- Sb2Te3(0001)/RbLaSe2(0001) interface: r²SCAN+rVV10 ideal work of separation 0.27 J/m², shortest film–substrate distance 3.78 Å, interfacial dipole energy 2.40 eV
- Fe4Ni3 in P6/mmm: r2SCAN net spin moment 1.93 μ_B/atom
- HoLu2N3 in P-3m1, No. 164: r2SCAN (remark: 4f levels left out) theoretical min. direct gap 0.87 eV
- Co3NiSi8 in Pm-3m, at 600 K: r2SCAN median mean free path of heat-carrying phonons 14 nm, median speed of heat-carrying phonons 4.0 km s⁻¹, median lifetime of the phonons responsible for heat conduction 3.3 ps
- Ta2Nb5Pd2 in P-1, No. 2: r2SCAN stiffness matrix element C11 267 GPa, stiffness matrix element C12 141 GPa, stiffness matrix element C13 145 GPa, stiffness matrix element C22 264 GPa, stiffness matrix element C23 162 GPa, stiffness matrix element C33 274 GPa
- Sn4Se3Te, nanosheet, biaxial strain ε∥ = +1.5%: GLLB-SC harmonic mean of the directional hole effective masses 0.275 m₀
- ScNbIr2Sb2 in Pmn21, No. 31: r2SCAN stiffness matrix element C44 78.9 GPa, stiffness matrix element C55 77.6 GPa, stiffness matrix element C66 66.5 GPa
- Ag7Au2Al2 in C2/m: r2SCAN occupation n_4d per Ag atom 9.8, silver 4d band centre (filled states only, Fermi level at zero) -4.90 eV, occupation n_5d per Au atom 9.6, gold 5d band centre (filled states only, Fermi level at zero) -5.34 eV, occupation n_3p per Al atom 2.6, aluminum 3p band centre (filled states only, Fermi level at zero) -3.88 eV